DFT results

Ba₂YGaTe₅ (Cmc2₁)
functional: HSE06, on r2SCAN+rVV10's cells
pressure coefficient dE_g/dp of the HSE06 bandgap: -63 meV per GPa
derivative of the HSE06 energy gap with respect to ln V: 2.01 eV

Cs₄SrS₃ (Cmc2₁)
functional: HSE06, on r2SCAN's cells
pressure coefficient dE_g/dp of the HSE06 bandgap: 140 meV per GPa
derivative of the HSE06 energy gap with respect to ln V: -2.10 eV